r²SCAN gives Ga2LiNi (#225) a phonon-limited resistivity at 300 K along the best direction in r2SCAN of 7.17 μΩ cm, a ratio of the highest to the lowest resistivity by direction in r2SCAN of 1.00, a phonon-limited resistivity at 77 K by Ziman's formula in r2SCAN of 1.13 μΩ cm, a rise of the phonon-limited resistivity with temperature at 300 K in r2SCAN of 0.365 % per K, a Drude lifetime of the electrons at 300 K in r2SCAN of 12.9 fs and a plasma energy in r2SCAN of 7.26 eV.